Calculated properties

RuSF2 (C2/m) was studied in r2SCAN+rVV10, where its cell volume V equals 234.9 Å³ and its number of formula units Z equals 4.

NaHgPS4 (I-4) was studied in BEEF-vdW, where its cell volume V equals 392.4 Å³ and its number of atoms in the cell equals 14.

Within DFT (PBEsol), NaPbCoH6 (F-43m) is found to have a cell volume of 365.1 Å³ and a number of formula units Z of 4.

Within r2SCAN+U+rVV10, Ca5Mn3Cl16 (Cm) is found to have a cell volume V of 1266 Å³ and a number of atoms in the cell of 48.

HfFeCoSi2 (I-4m2) was studied in DFT (r2SCAN), where its cell volume (10 atoms) equals 132.1 Å³.

Within DFT (r2SCAN), Ta5Mo3 (P4/mmm) is found to have a volume of the unit cell of 135.7 Å³, a number of formula units Z of 1 and a volume per atom of 16.96 Å³.

TaAlN (P4/nmm) was studied in HISS+SOC, where its cell volume V (Z = 2) equals 79.23 Å³ and its volume per atom equals 13.20 Å³.

Cs2NaLaBr4Cl2 (I4/mmm) was studied in SevenNet-l3i5+D3(BJ) (machine-learned potential), where its volume of the conventional unit cell (20 atoms) equals 731.3 Å³.

MgCu2Te2 (R-3m) was studied in DFT (r2SCAN), where its unit cell volume (hexagonal axes, Z = 3) equals 330.0 Å³ and its volume per atom equals 22.00 Å³.

Heusler MgNi2In (Fm-3m) was studied in DFT (r2SCAN), where its cell volume (16 atoms) equals 228.6 Å³.

Within DFT (r2SCAN), Ni5GaAs (P4/mmm) is found to have a unit cell volume (Z = 1) of 83.32 Å³.

CaGa2C2 (P2/m) was studied in r2SCAN+rVV10, where its volume of the conventional unit cell (5 atoms) equals 72.72 Å³ and its volume per atom equals 14.54 Å³.